orthorhombic TiCrTa2O8 (space group Imm2)
functional: r2SCAN
volume of the unit cell: 265.8 Å³
number of formula units Z: 2

monoclinic NiPdPt2Bi4 (space group P2/m)
functional: PET-OMat-S (machine-learned potential)
volume of the unit cell: 180.7 Å³
number of formula units Z: 1

chiral clathrate Ba6Ge25
functional: AM05
volume of the unit cell (Z = 4): 3069 Å³

La4BiAsSb2 (space group P2/m)
functional: PET-OMAD-S (machine-learned potential)
volume of the unit cell: 266.7 Å³
number of atoms in the cell: 8

hexagonal Fe6CoNi (space group P-6m2)
functional: r2SCAN
volume of the unit cell (Z = 1): 93.36 Å³

orthorhombic ordered GaP0.5As0.5 (space group Pmc21)
functional: MACE-MPA-0 (machine-learned potential)
volume of the unit cell (8 atoms): 178.5 Å³
volume per atom: 22.32 Å³

Mg2Cu (space group Fm-3m)
functional: r2SCAN
volume of the unit cell: 241.8 Å³
number of formula units Z: 4

NiSn3 (space group P63/m)
functional: LDA
volume of the unit cell (8 atoms): 166.2 Å³
volume per atom: 20.78 Å³

3C-AlN
functional: SevenNet-0 (machine-learned potential)
volume of the unit cell (Z = 4): 85.19 Å³
volume per atom: 10.65 Å³

orthorhombic YRuZn (space group Pnma)
functional: r2SCAN
volume of the unit cell: 222.8 Å³
number of formula units Z: 4
volume per atom: 18.57 Å³

hexagonal La5Ge3 (space group P63/mcm)
functional: r2SCAN
volume of the unit cell (Z = 2): 490.9 Å³

orthorhombic ZrBr2Cl2 (space group Cmmm)
functional: HSE06+D3
volume of the unit cell (Z = 2): 282.0 Å³

monoclinic LaAlO3 (space group C2/c)
functional: r²SCANh
volume of the unit cell (40 atoms): 574.4 Å³

triclinic NbMoO4 (space group P1)
functional: PBE+D3(BJ)
volume of the unit cell (6 atoms): 70.97 Å³

MgCd2TeSe2 (space group I-4m2)
functional: r²SCAN+rVV10
volume of the unit cell (Z = 2): 354.0 Å³

trigonal RbCu3OSe (space group P3m1)
functional: PBEsol
volume of the unit cell (Z = 1): 135.4 Å³

CaPb4Te5 (space group I4/m)
functional: r2SCAN
volume of the unit cell (Z = 2): 691.3 Å³
volume per atom: 34.56 Å³

K2PdCl4 (space group P4/mmm)
functional: PBEsol
volume of the unit cell: 199.7 Å³
number of formula units Z: 1

rhombohedral BaAgAl4Si2 (space group R-3m)
functional: PBEsol
volume of the unit cell (hexagonal axes, Z = 3): 517.2 Å³

tetragonal LaPd2P2 (space group I4/mmm)
functional: PBEsol
volume of the unit cell: 170.8 Å³
number of atoms in the cell: 10
volume per atom: 17.08 Å³

trigonal Co2Ag3Cu (space group P3m1)
functional: r2SCAN
volume of the unit cell: 86.64 Å³
number of atoms in the cell: 6
volume per atom: 14.44 Å³

AlB2N3 (space group P-4m2)
functional: r2SCAN
volume of the unit cell (Z = 2): 87.17 Å³

orthorhombic TaF4 (space group Fmmm)
functional: r²SCAN+rVV10
volume of the unit cell (20 atoms): 255.2 Å³
volume per atom: 12.76 Å³

cubic Mg2Si (space group Fm-3m)
functional: PET-MAD-S 1.6+D3(BJ) (machine-learned potential)
volume of the unit cell: 249.1 Å³
number of atoms in the cell: 12

oldhamite (CaS)
functional: SCAN
volume of the unit cell: 184.5 Å³
number of atoms in the cell: 8

tetragonal Au5Ag4 (space group I4/mmm)
functional: r2SCAN
volume of the unit cell (Z = 2): 313.5 Å³
volume per atom: 17.42 Å³

Ca2Lu3Co5C5 (space group P42)
functional: r2SCAN
volume of the unit cell (30 atoms): 444.9 Å³
volume per atom: 14.83 Å³

monoclinic AgInSn2S4 (space group C2/m)
functional: r²SCAN+rVV10
volume of the unit cell: 364.5 Å³
number of atoms in the cell: 16
volume per atom: 22.78 Å³

SnGe2SeTe2 (space group P3m1)
functional: r2SCAN
volume of the unit cell: 169.1 Å³
number of formula units Z: 1

Na3VO4 (space group I-42m)
functional: LDA+U
volume of the unit cell (Z = 2): 224.1 Å³

cubic NaTl2ScBr6 (space group Fm-3m)
functional: r²SCAN+rVV10
volume of the unit cell: 1247 Å³
number of atoms in the cell: 40

orthorhombic Ag5Au2SnSb (space group Imm2)
functional: PET-OMat-S (machine-learned potential)
volume of the unit cell (Z = 2): 367.7 Å³